r2SCAN+rVV10 run on Rb3AmP2S8 in P21 finished: calculated min. direct gap = 0.44 eV, calculated Eg (with SOC) = 0.38 eV
mBJ run on marcasite-type OsSb2, using the r²SCAN-relaxed structure finished: calculated min. direct gap = 0.99 eV
r2SCAN0 run on NaAlGe in P4/nmm finished: calculated min. direct gap = 0.52 eV
HSE06 run on zinc nickel oxide (ZnNi4O8) in No. 166 finished: calculated min. direct gap = 1.48 eV
HSE06 run on cesium rubidium plutonium oxide (Cs4RbPu3O12) in No. 139 finished: calculated min. direct gap = 2.20 eV
HSE06 run on Sr3Ge2B6O16 in No. 2 finished: calculated min. direct gap = 6.73 eV, calculated Eg (with SOC) = 6.61 eV
HSE06 run on C2H5CdN3O5S in P-1 finished: calculated min. direct gap = 6.44 eV, calculated Eg (with SOC) = 6.40 eV
HSE06, corrected for spin-orbit coupling run on chalcopyrite CdSnP2 finished: calculated min. direct gap = 1.16 eV [expt.: band gap 1.17 eV (chalcopyrite, 298 K, direct)]
r2SCAN run on Ra6TmAc(BO3)6 in R-3 (remark: 4f levels left out) finished: calculated min. direct gap = 4.61 eV
HSE06 run on strontium zinc fluoride (SrZnF4) in No. 36 finished: calculated min. direct gap = 7.15 eV, calculated Eg (with SOC) = 6.87 eV
HSE06 run on cesium magnesium zinc phosphide (CsMg3ZnP3) in No. 25 finished: calculated min. direct gap = 2.11 eV, calculated Eg (with SOC) = 1.97 eV
r2SCAN+U run on BaMnF4 in Cmc21 finished: calculated min. direct gap = 4.19 eV